Within PET-OMAD-S (machine-learned potential), Ta7W (space group Im-3m) is found to have an energy of mixing from W and Ta in the Im-3m structure of -3.052 meV/atom, a Poisson's ratio (Hill average) of 0.437, a longitudinal speed of sound in a polycrystal of 3.561 km/s, a transverse speed of sound in a polycrystal of 1.194 km/s and an elastic Debye temperature of 156.2 K.